| Crystal | Symmetry | Functional | Result |
|---|---|---|---|
| LaMoN₃ | #11 | HSE06 hybrid DFT | volume of the conventional unit cell (10 atoms) 167.0 Å³ |
| Fe₅Co₂PdNi₂ | #123 | DFT (PBEsol) | unit cell volume 114.6 Å³; number of atoms in the cell 10 |
| Ge2SeS | R3m | r2SCAN+rVV10 | cell volume (hexagonal axes) 260.6 Å³; number of atoms in the cell 12; volume per atom 21.72 Å³ |
| Nb3P2 | P4/mbm | HSE06 hybrid DFT | volume of the conventional unit cell 151.7 Å³; number of atoms in the cell 10 |